First-principles data

We ran DFT-r2SCAN on CsSnAlF6 in P1 (remark: doubtful; without LO-TO splitting) and found that its maximum zone-center phonon frequency (no LO-TO splitting) is 643 1/cm.

We ran r2SCAN+rVV10 with HSE06 band edges on the Se self-interstitial (Se_{i}) in CdSe in P6_3mc, hexagonal and found that its free-to-bound emission linewidth at 300 K (electron capture in charge state +1) is 0.29 eV.

When Hf4Cr in I4/m is calculated with DFT-PBEsol, the density is 13.19 g/cc, the mean nearest-neighbor separation is 2.716 Å, the lattice parameter a is 7.686 Å, the lattice parameter c is 3.265 Å and the Cr-site bond length averaged over the 8 nearest neighbours is 2.716 Å.

When N on O's site in Sr9Cu2Zn4O14 in C2/m (site 4i at 0.08 0 0.59) is calculated with r2SCAN with HSE06 band edges, the unpaired electron count at charge +2 is 1, the unpaired electron count at charge +1 is 0.00, the unpaired electron count at charge 0 is 1 and the unpaired electron count at charge -1 is 0.00.

We ran r2SCAN+rVV10 on Sb3AsTe6 in P21/m and found that its volume per atom is 33.6 Å³ per atom.

When O11SrTa4 in P6_322, hexagonal is calculated with DFT-r2SCAN, the K0 is 188 GPa.

We ran DFT-r2SCAN on the (001) surface of N3PrW in Pna2_1, orthorhombic (remark: may be polar) and found that its surface energy per unit area is 1.75 J m-2.

When Cu6MnRh2 in C2/m, monoclinic is calculated with DFT-HSE06, the DOS near EF (about ±0.2 eV) is 0.306 states/eV per atom, the spin polarization ratio near the Fermi energy is 3.06 % and the maximum spin magnetic moment on a single atom is 4.118 μB.

When C34H20CaO8 in P-1, triclinic is calculated with r2SCAN+rVV10, the NN H–O separation is 1.02 Å, the NN H–C separation is 1.08 Å, the NN C–O separation is 1.23 Å, the C–C nearest-neighbor distance is 1.38 Å and the NN Ca–O separation is 2.31 Å.

When K5TcO4F2 in Amm2 is calculated with DFT-r2SCAN, the NN Tc–O separation is 1.83 Å, the NN K–O separation is 2.58 Å and the NN K–F separation is 2.59 Å.

When LaNbO6Ti in P-31c, trigonal is calculated with DFT-r2SCAN, the occupation n_4d per Nb atom is 2.5, the VBM-referenced center of mass of the occupied Nb 4d partial DOS is -3.46 eV, the occupation n_2p per O atom is 4.8 and the VBM-referenced center of mass of the occupied O 2p partial DOS is -1.88 eV.

We ran r2SCAN+U on CuNiO2 in C2/m, monoclinic and found that its single-axis rms displacement u_rms (Cu, 298 K) is 0.071 Å, its single-axis rms displacement u_rms (Ni, 298 K) is 0.065 Å and its single-axis rms displacement u_rms (O, 298 K) is 0.074 Å.

When B6Ba7O18Zr in R-3, rhombohedral is calculated with DFT-r2SCAN, the αe is 6.09 and the ⟨ħω_LO⟩ is 49 meV.

When Ba4Pt2Au in I-42d is calculated with DFT-r2SCAN, the Ba 5d projected DOS at the Fermi level (states/eV per Ba atom) is 0.58, the Pt 5d projected DOS at the Fermi level (states/eV per Pt atom) is 0.082 and the Au 5d projected DOS at the Fermi level (states/eV per Au atom) is 0.023.

We ran DFT-r2SCAN on AlFeHfNi in F-43m, cubic and found that its density of states at the Fermi energy including spin-orbit interaction is 0.43 per eV per atom and its atomization energy per atom with SOC is 5.13 eV atom⁻¹.

We ran DFT-r2SCAN on CMgMn2 in P6_3/mmc, hexagonal and found that its CIE 1976 lightness is 74, its colour parameter a* is 2, its b* (CIELAB color) is 3 and its chroma C* is 4.

We ran DFT-HSE06 on the (110) surface of NaPbIrH6 in F-43m (5.2 Å film) and found that its extent of the slab's atomic coordinates along the surface normal is 4.474 Å and its minimum interatomic distance is 1.642 Å.

When Fe on the Mn site (Fe_{Mn}) in MnPSr in P4/nmm, tetragonal (sublattice concentration 1/8) is calculated with PBEsol+DMFT, the largest local d moment surviving at long times in the paramagnet is 2.287 μB and the largest unscreened (instantaneous) d-shell local moment is 2.826 μB.

When Ag2GdO4 in C2/c, monoclinic is calculated with DFT-HSE06, the calculated band gap is 1.64 eV.

We ran DFT-r2SCAN on F6KPbPd in Imma, orthorhombic and found that its volume per atom is 17.3 Å³ per atom.

We ran MACE-MPA-0 (machine-learned potential) on Cu4CoSi2S7 in C2 (remark: not the ground state) and found that its K0 is 73 GPa.

We ran DFT-r2SCAN on Sc5Co2Al4 in Pbam and found that its mean net atomic charge of Sc from Bader analysis is 1.38 e, its mean net atomic charge of Co from Bader analysis is -1.85 e and its mean net atomic charge of Al from Bader analysis is -0.80 e.

We ran DFT-PBEsol on C2PSiTa4 in P-6m2, hexagonal and found that its DOS near EF (about ±0.2 eV) is 0.287 states/eV per atom.

When Br7INb3 in P3m1, trigonal is calculated with DFT-HSE06, the max. abs. magnetic moment per Nb atom (within atomic spheres) is 0.19 μB.